r²SCAN with HSE06 band edges predicts that Al on Hf's site in Sr2Hf3O8 (C2/m) (site 4h at 0 0.26 0.5) (remark: further charges may be stable) has a zero-phonon line for electron capture in charge state 0 of 4.62 eV, a reorganisation energy λ for electron capture by a centre of charge 0 of 1.64 eV, a ⟨ħω⟩ (e⁻ capture, initial q = 0) of 47 meV, a lower-bound Huang-Rhys factor for capture of an electron by the defect with charge 0 of 34.7, a classical activation energy for non-radiative electron capture by a centre of charge 0 of 1.35 eV and an emission peak energy for radiative electron capture in charge state 0 of 2.98 eV. DFT (r2SCAN) predicts that monoclinic Pt2ZrTeSe5 (Cm) has an enthalpy of formation of -0.72 eV per atom. r²SCAN+rVV10 gives Rb2Ce2S5 (Cmce) a B0 of 46 GPa. DFT (r2SCAN) predicts that tetragonal Y2Ni4ZnAs3 (P-4m2) has a resistivity–mean free path product along the worst axis of 20.0 ×10⁻¹⁶ Ω m².